- sodium niobium sulfide NaNbS₂ (No. 194): DFT-r2SCAN total magnetic moment 0.00 μB per formula unit
- sodium magnesium niobium oxide NaMgNbO₄ (No. 74): DFT-r2SCAN total magnetic moment 0.00 μB per formula unit